DFT results

1. KSn3As3(001) surface (Pnma): the study of adsorption in HSE06 (starting from r2SCAN+rVV10's structures) oxygen adsorption energy calculated with the HSE06 hybrid functional 0.47 eV
2. LiNb3O8 (P21/c): DFT-r2SCAN incompressibility 106 GPa
3. BaAcF5 (C2/c): DFT-r2SCAN mean atomic volume 17.4 A^3/atom
4. Ga3NSb2 (I-4m2): TM mean atomic volume 21.6 A^3/atom